First-principles data

| Compound | Space group | Theory | Result |
|---|---|---|---|
| LaYMo2N6 | Pm | DFT-HSE06 | conventional cell volume 159.7 Å³; number of atoms in the cell 10; volume per atom 15.97 Å³ |
| Pd7CuAs2 | I4/mmm | PET-OMAD-S (machine-learned potential) | volume of the unit cell (Z = 2) 307.5 Å³ |